First-principles data

| crystal | space group | theory | remark | result |
|---|---|---|---|---|
| Al0.75B0.25O1.5 glass | - | r2SCAN+rVV10 | a learned potential made the glass | mass density 2.859 g/cm³; Young's modulus 128.121 GPa; average number of nearest neighbors per cation 4.171; average bond length d_avg 1.728 Å; formation energy per atom -3.033 eV/atom |
| KZnCl3 | Pm-3m | hybrid DFT (HSE06) | - | calculated smallest direct gap 3.509 eV; GH 18.88 GPa; Hill-averaged Young's modulus 48.77 GPa; elastic stiffness coefficient c11 61.79 GPa; elastic stiffness coefficient c12 27.54 GPa; elastic stiffness coefficient c44 20.16 GPa |
| C8H20Cu3N2O14P4 | P-1 | r2SCAN+rVV10 | - | electric field gradient Vzz at N -3.00 ×10²¹ V/m²; N quadrupolar asymmetry parameter ηQ 0.88; size of the N NMR quadrupolar coupling CQ 1.48 MHz; highest zero-field quadrupole resonance frequency of the N nuclei 1.44 MHz |
| GaPt4TiZn2 | P4/mmm | DFT (r2SCAN) | - | incompressibility 200 GPa |